Calculated properties

formula & space group & method & result \\
\hline
Ca$_2$Gd$_2$O$_5$ & #63 & r²SCAN & largest atomic moment 6.83 μB; magnetisation 0.00 T; lead of parallel spins over the best other order -2 meV per magnetic atom \\
Sc$_2$HfAu$_2$ & #164 & GGA-PBEsol & lowest optical phonon at the zone centre (negative if imaginary) 63.35 cm⁻¹ \\